First-principles data

Formula, Symmetry, Method, Cell volume V (Z = 6) [Å³], Volume per atom [Å³]
LiSi2N3, P6_1, r2SCAN, 342.4, 9.510